r2SCAN meta-GGA gives the Zr-Zn compound Zr4Zn3 [P6/mmm] a net magnetic moment of 0.00 μB/atom. r2SCAN meta-GGA gives the holmium rhodium germanide HoRhGe [Pnma] (remark: 4f moments left out) a net magnetic moment of 0.00 μB/atom. rev-vdW-DF2+SOC gives europium(III) oxybromide [P4/nmm] (ε = +2.4% along [001], all other strain components zero) a net magnetic moment of 1.99 μB/atom. r2SCAN meta-GGA gives Zn3In2F8 [R-3m] a net magnetic moment of 0.00 μB/atom. r2SCAN meta-GGA predicts that the yttrium molybdenum nitride Y3MoN5 [P63mc] has a net magnetic moment of 0.00 μB/atom. r2SCAN meta-GGA predicts that the Mg-Ir-Au-Sn compound Mg8IrAu7Sn8 [F-43m] has a net magnetic moment of 0.00 μB/atom. r2SCAN meta-GGA gives Sc8PtAu2 [C2/m] a net magnetic moment of 0.00 μB/atom. r2SCANh gives La24Ga7SbO48 [Cm] a net magnetic moment of 0.00 μB/atom.